First-principles data

Within LDA, MnNi5 (space group Cmmm) is found to have a magnetic moment per atom of 0.9 Bohr magnetons per atom.

La2Co3ZnGe4 (space group P-4m2, No. 115) was studied in r²SCAN, where its Co–Ge nearest-neighbor distance equals 2.38 Å, its Zn–Ge nearest-neighbor distance equals 2.57 Å and its La–Ge nearest-neighbor distance equals 3.18 Å.

Within r²SCAN, MgAg5 (space group C2/m, No. 12) is found to have an atomic volume of 17 Å^3/atom.

Within HSE06, AcZnPuO6 (space group P312) is found to have a computed electronic band gap of 2.8 eV.

Within r²SCAN, Fr3ZnH5 (space group I4/mcm) is found to have a Vzz at the Zn nucleus of -0.54 ×10²¹ V/m², an asymmetry parameter η of the Zn EFG tensor of 0.00, a Zn NQCC (absolute value) of 1.59 MHz and a highest zero-field quadrupole resonance frequency of the Zn nuclei of 0.478 MHz.

Ba5In6 (space group P-6m2, No. 187) was studied in r²SCAN, where its worst-axis resistivity scaling figure of merit ρ0 × λ equals 43.5 ×10⁻¹⁶ Ω m² and its transport spin polarisation equals 1 %.

Within r2SCAN and r2SCAN+rVV10, Tl4PbTe3 (space group I4/mcm, No. 140) (remark: has imaginary modes) is found to have an ε∞ of 19.1, a refractive index of 4.37, a birefringence Δn of 0.030, a normal-incidence reflectivity from ε∞ of 0.394, an electronic polarisability of 52.9 Å³ per formula unit and an ωLO,max of 107 cm^-1.

Fe(110) deposited on TiO2(101) (rutile structure) was studied in r2SCAN+rVV10 (remark: this method failed a lab check: a work of adhesion's change between two substrates), where its interface separation energy equals 1.99 J/m2, its metal–substrate work of adhesion Wa (not exceeding 2σ_metal) equals 1.99 J/m2 and its Young's contact angle equals 108 deg.